DFT results

According to r2SCAN+rVV10, amorphous Si70N30 at 2.320 g/cm³ (remark: a learned potential made the glass) has a harmonic specific heat at 500 K of 0.896 J/(g K) and a harmonic specific heat at 600 K of 0.935 J/(g K).
At the r2SCAN+rVV10 level, a-Zn0.5Ga0.27Si0.17Ge0.06O1.365 (remark: a learned potential made the glass) shows a harmonic specific heat at 100 K of 0.234 J/(g K), a harmonic specific heat at 150 K of 0.336 J/(g K), a harmonic specific heat at 200 K of 0.416 J/(g K), a harmonic specific heat at 250 K of 0.477 J/(g K), a harmonic specific heat at 300 K of 0.523 J/(g K) and a harmonic specific heat at 400 K of 0.586 J/(g K).
According to r2SCAN+rVV10, a-Zn0.34In0.3Zr0.25Ga0.11O1.455 (remark: a learned potential made the glass) has a harmonic specific heat at 100 K of 0.194 J/(g K), a harmonic specific heat at 150 K of 0.284 J/(g K), a harmonic specific heat at 200 K of 0.352 J/(g K), a harmonic specific heat at 250 K of 0.401 J/(g K), a harmonic specific heat at 300 K of 0.436 J/(g K) and a harmonic specific heat at 400 K of 0.479 J/(g K).
According to DFT (r2SCAN), a-B35Fe56P9 (remark: a learned potential made the glass) has a harmonic specific heat at 100 K of 0.235 J/(g K), a harmonic specific heat at 150 K of 0.348 J/(g K), a harmonic specific heat at 200 K of 0.427 J/(g K), a harmonic specific heat at 250 K of 0.482 J/(g K), a harmonic specific heat at 300 K of 0.522 J/(g K) and a harmonic specific heat at 400 K of 0.571 J/(g K).